{"compound": "LaCrCl₃F₃", "space_group": "Fmm2, orthorhombic", "method": "r2SCAN", "unit cell volume (32 atoms) [Å³]": 799.2}
{"compound": "perovskite SmVO₃", "method": "r2SCAN+U", "unit cell volume (20 atoms) [Å³]": 232.6}
{"compound": "Ti₄Al₂C₃", "space_group": "R3̄m, rhombohedral", "method": "r2SCAN", "unit cell volume (hexagonal axes, 27 atoms) [Å³]": 336.7, "volume per atom [Å³]": 12.47}
{"compound": "BaAgO₂", "space_group": "Cmmm, orthorhombic", "method": "r2SCAN", "unit cell volume (8 atoms) [Å³]": 134.0}
{"compound": "TaNb", "space_group": "Cmmm, orthorhombic", "method": "r2SCAN", "unit cell volume [Å³]": 72.16, "number of atoms in the cell": 4}
{"compound": "Cs₂Ag₂ZrSe₄", "space_group": "C222, orthorhombic", "method": "LDA", "unit cell volume (18 atoms) [Å³]": 520.0, "volume per atom [Å³]": 28.89}
{"compound": "Hf₄Fe₂In₅", "space_group": "P2/m, monoclinic", "method": "r2SCAN", "unit cell volume [Å³]": 221.0, "number of formula units Z": 1}
{"compound": "Zr₂TiCo₆Sn₃", "space_group": "Immm, orthorhombic", "method": "PBEsol", "unit cell volume [Å³]": 347.3, "number of atoms in the cell": 24}
{"compound": "Ca2MgSi3", "space_group": "R-3m", "method": "AM05", "unit cell volume (hexagonal axes) [Å³]": 349.5, "number of formula units Z": 3, "volume per atom [Å³]": 19.42}
{"compound": "Ge₃Se₂S", "space_group": "Pnma, orthorhombic", "method": "HSE06+D3", "unit cell volume [Å³]": 542.6, "number of atoms in the cell": 24}
{"compound": "InGaSb2", "space_group": "P3m1", "method": "PBE+D4", "unit cell volume [Å³]": 128.2, "number of atoms in the cell": 4}
{"compound": "Ag₆PbSnGe₆Si₂P₁₂", "space_group": "Cm, monoclinic", "method": "r2SCAN", "unit cell volume [Å³]": 1134, "number of formula units Z": 2}
{"compound": "BaIrSnGe2", "space_group": "I4mm", "method": "r2SCAN", "unit cell volume (Z = 2) [Å³]": 230.2}
{"compound": "ScInO₃", "space_group": "P6₃/mmc, hexagonal", "method": "MACE-MPA-0 (machine-learned potential)", "unit cell volume (10 atoms) [Å³]": 133.9, "volume per atom [Å³]": 13.39}
{"compound": "Si2SnGe", "space_group": "C2/m", "method": "MS1", "remark": "doubtful: a label or description may not fit the structure that was computed", "unit cell volume [Å³]": 211.4, "number of formula units Z": 2}
{"compound": "Fe₂HfAl", "space_group": "Fm3̄m, cubic", "method": "r2SCAN", "unit cell volume [Å³]": 230.1, "number of atoms in the cell": 16}
{"compound": "HfTa₂", "space_group": "Fd3̄m, cubic", "method": "PBEsol", "unit cell volume [Å³]": 464.7, "number of formula units Z": 8}
{"compound": "ZnScAlO₄", "space_group": "R3m, rhombohedral", "method": "r2SCAN", "unit cell volume (hexagonal axes, 21 atoms) [Å³]": 226.4}
{"compound": "Cs3AsF6", "space_group": "Fm-3m", "method": "PET-MAD-S 1.6 (machine-learned potential)", "unit cell volume (Z = 4) [Å³]": 909.1}
{"compound": "Ta₅Ru", "space_group": "Cmmm, orthorhombic", "method": "PBEsol", "unit cell volume [Å³]": 201.5, "number of formula units Z": 2}
{"compound": "RbCsO₆", "space_group": "Cmmm, orthorhombic", "method": "MACE-MPA-0 (machine-learned potential)", "remark": "doubtful: it relaxed to a cell whose proportions differ from the given one's by over 8%", "unit cell volume [Å³]": 338.6, "number of atoms in the cell": 16}
{"compound": "sodium hydroxide", "space_group": "Pbcm, orthorhombic", "method": "PBE+D3", "unit cell volume [Å³]": 114.6, "number of formula units Z": 4}
{"compound": "TaPO", "space_group": "P2₁/c, monoclinic", "method": "r2SCAN", "unit cell volume (12 atoms) [Å³]": 172.9, "volume per atom [Å³]": 14.41}
{"compound": "HfTiSi₂O₈", "space_group": "Immm, orthorhombic", "method": "r2SCAN", "unit cell volume (24 atoms) [Å³]": 231.0}
{"compound": "TaNbP2", "space_group": "Pmm2", "method": "PET-MAD-S 1.6 (machine-learned potential)", "unit cell volume [Å³]": 63.43, "number of atoms in the cell": 4}
{"compound": "PbSiBi₂", "space_group": "R3m, rhombohedral", "method": "LDA", "unit cell volume (hexagonal axes) [Å³]": 388.6, "number of formula units Z": 3}
{"compound": "K₃Fe₅O₁₀", "space_group": "Cm, monoclinic", "method": "r2SCAN", "unit cell volume [Å³]": 472.3, "number of atoms in the cell": 36, "volume per atom [Å³]": 13.12}
{"compound": "rubidium oxide", "space_group": "P3̄m1, trigonal", "method": "PBEsol", "unit cell volume [Å³]": 99.54, "number of atoms in the cell": 3}
{"compound": "Pr₁₂Ni₆Zn", "space_group": "Im3̄, cubic", "method": "r2SCAN", "unit cell volume (Z = 2) [Å³]": 1020}
{"compound": "sodium niobate", "space_group": "Pm3̄m, cubic", "method": "HSE06", "unit cell volume [Å³]": 60.69, "number of atoms in the cell": 5}
{"compound": "Ni₂TeSe₆", "space_group": "P3̄1m, trigonal", "method": "PBEsol", "unit cell volume [Å³]": 177.1, "number of atoms in the cell": 9}
{"compound": "Ba₃Y₄O₉", "space_group": "R3, rhombohedral", "method": "r2SCAN", "unit cell volume (hexagonal axes, Z = 3) [Å³]": 818.7}